antifluorite dimagnesium carbide by r2SCAN meta-GGA -> single-crystal elastic constant C11 300 GPa, single-crystal elastic constant C12 -2.5 GPa, single-crystal elastic constant C44 61.0 GPa
high-pressure monoclinic niobium trisulfide by r²SCAN+rVV10 -> single-crystal elastic constant C46 13.3 GPa
LaZn2Al2 in I4/mmm by r2SCAN meta-GGA -> single-crystal elastic constant C11 147 GPa, single-crystal elastic constant C12 31.4 GPa, single-crystal elastic constant C13 62.4 GPa, single-crystal elastic constant C33 122 GPa, single-crystal elastic constant C44 72.2 GPa, single-crystal elastic constant C66 56.7 GPa
intermetallic Sc5NiAu4 in P4/mmm by r2SCAN meta-GGA -> single-crystal elastic constant C11 158 GPa, single-crystal elastic constant C12 91.8 GPa, single-crystal elastic constant C13 97.3 GPa, single-crystal elastic constant C33 157 GPa, single-crystal elastic constant C44 48.3 GPa, single-crystal elastic constant C66 49.3 GPa